| Crystal | Space group | experiment | Theory | Result |
|---|---|---|---|---|
| rutile-type IrO2 | - | heat capacity = 57.32 J/(mol K) (298 K) | DFT-r2SCAN | isobaric heat capacity at 300 K 53.1 J/(mol K); gravimetric heat capacity (T = 300 K) 0.237 J/(g K); electronic heat capacity 0.9 J/(mol K) |
| orthorhombic Sr-Al compound Sr3Al11 | Immm | - | DFT-r2SCAN | formation energy relative to the convex hull 66 meV atom⁻¹; atomization energy per atom 3.40 eV/atom; Fermi-level density of states 0.38 per eV per atom; Sommerfeld parameter γ from the bare DOS at E_F 12.6 mJ/(mol K²); calculated density 3.05 g/cm3 |
| Ti2RhGe2 | C2/m | - | DFT-r2SCAN | formation energy relative to the convex hull 95 meV atom⁻¹; atomization energy per atom 5.18 eV/atom; Fermi-level density of states 0.69 per eV per atom; Sommerfeld parameter γ from the bare DOS at E_F 8.10 mJ/(mol K²); calculated density 7.25 g/cm3 |
| monoclinic BaTi2O5 (barium titanium oxide) | C2 | density = 5.2 g/cm³ (monoclinic, single crystal) | DFT-r2SCAN | mass density at 300 K 5.03 g/cm3; static bulk modulus B_0 129 GPa; B(0 K) 125 GPa; B(300 K) 122 GPa; isobaric heat capacity at 300 K 156.8 J/(mol K); gravimetric heat capacity (T = 300 K) 0.500 J/(g K) |